Compound  Space group  Case  Method  Remark  Result
Al2Rh4FeSc  P4/mmm  -  r2SCAN meta-GGA  -  Bader volume averaged over Sc sites 9.1 Å³; Bader volume averaged over Fe sites 10.2 Å³; Bader volume averaged over Rh sites 20.0 Å³; Bader volume averaged over Al sites 6.4 Å³
TlHgRbTe  F-43m  -  r2SCAN+rVV10  -  Hg–Tl nearest-neighbor distance 3.55 Å; Rb–Hg nearest-neighbor distance 3.55 Å; Rb–Te nearest-neighbor distance 3.55 Å
Ge/Si0.34375Ge0.65625 on Si0.5Ge0.5(110)  -  -  HSE06 with spin–orbit coupling  -  conduction band offset ΔEc (positive if lower in the first layer) -0.0314 eV; valence band offset ΔEv (positive if lower in the second layer) 0.363 eV; calculated energy gap of the first layer 0.548 eV; calculated energy gap of the second layer 0.880 eV
Bi2CoSnO6  P21/c  at 300 K  r2SCAN+U  -  cubic anharmonic force as a percentage of the harmonic force at classical thermal displacements 15; percentage share of four-phonon interactions in the scattering of heat-conducting phonons 32; tunnelling contribution as a percentage of thermal conductivity 42
LaCN2F  Cmcm  conduction-band electrons  r2SCAN with spin–orbit coupling  -  Seebeck coefficient S at room temperature and doping concentration 1e+18 cm⁻³ -486 uV/K; Seebeck coefficient S at room temperature and doping concentration 1e+19 cm⁻³ -291 uV/K; Seebeck coefficient S at room temperature and doping concentration 1e+20 cm⁻³ -119 uV/K; Seebeck coefficient S at room temperature and doping concentration 1e+21 cm⁻³ -32 uV/K
Zn2Rh2LaB  P4/mmm  -  r2SCAN meta-GGA  -  σ_abs/V for a small spherical nanoparticle in water at λ = 400–700 nm 16 μm²/μm³; σ_abs/V for a small spherical nanoparticle in water at λ = 700–1350 nm 6.5 μm²/μm³
ZnGeAs2  P-4m2  -  r2SCAN meta-GGA  -  root mean square atomic displacement (Zn, ∥ c, 298 K) 0.103 Å; u_rms of Zn perpendicular to c at 298 K 0.103 Å; root mean square atomic displacement (Ge, ∥ c, 298 K) 0.089 Å; u_rms of Ge perpendicular to c at 298 K 0.086 Å; root mean square atomic displacement (As, ∥ c, 298 K) 0.086 Å; u_rms of As perpendicular to c at 298 K 0.088 Å
SrAg3O4  Pm-3n  -  r2SCAN meta-GGA  -  absorptive part of the interband relative permittivity at 0.5 eV 51; absorptive part of the interband relative permittivity at 0.75 eV 8.2; absorptive part of the interband relative permittivity at 1 eV 11; absorptive part of the interband relative permittivity at 1.25 eV 6.0; absorptive part of the interband relative permittivity at 1.5 eV 1.3; absorptive part of the interband relative permittivity at 2 eV 3.3
orthorhombic TiNiSi  Pnma  holes  HSE06 with spin–orbit coupling  -  Seebeck coefficient S at room temperature and doping concentration 1e+18 cm⁻³ -17 uV/K; Seebeck coefficient S at room temperature and doping concentration 1e+19 cm⁻³ -16 uV/K; Seebeck coefficient S at room temperature and doping concentration 1e+20 cm⁻³ -5 uV/K; Seebeck coefficient S at room temperature and doping concentration 1e+21 cm⁻³ 52 uV/K
Al3Au3La  Pmmn  -  r2SCAN meta-GGA  metallic, and in good metals electrons carry most of the heat  B/G 3.00; longitudinal sound velocity 3.96 km s⁻¹; transverse wave speed cT 1.90 km s⁻¹; mean acoustic wave velocity 2.14 km s⁻¹; Debye temperature 237 K; κ_min 0.60 W/m·K
MgHg2ZnSe4  R3m  +2.4% uniaxial strain along [0001]  DFT (PBEsol)  -  softest optical mode frequency at q = 0 (negative if unstable) 20.65 cm-1
Ce2PO2  P-3m1  -  r2SCAN meta-GGA  -  E_f -2.99 eV/atom
Y2MgTe4  R-3m  -  PET-MAD-S 1.6+D3(BJ) (machine-learned potential)  -  softest optical mode frequency at q = 0 (negative if unstable) 32.57 cm-1
PuCeSr2O6  P21/c  -  r2SCAN+U  -  5d orbital population per Ce atom (occupied states) 1.5; cerium 5d band centre (filled states only, valence band top at zero) -3.35 eV; 4f orbital population per Ce atom (occupied states) 0.9; cerium 4f band centre (filled states only, valence band top at zero) -2.00 eV; 6d orbital population per Pu atom (occupied states) 1.5; plutonium 6d band centre (filled states only, valence band top at zero) -3.35 eV
C2H6NiO6  P21/c  -  r2SCAN+U+rVV10  -  r.m.s. amplitude of vibration of carbon parallel to the a axis at 298 K 0.121 Å; square root of the b-axis mean-square displacement of C at 298 K 0.125 Å; root mean square atomic displacement (C, ∥ c, 298 K) 0.133 Å; r.m.s. amplitude of vibration of oxygen parallel to the a axis at 298 K 0.122 Å; square root of the b-axis mean-square displacement of O at 298 K 0.144 Å; root mean square atomic displacement (O, ∥ c, 298 K) 0.132 Å
Cu2Si3  P-3m1  -  SCAN  -  calculated bandgap energy 0.00 eV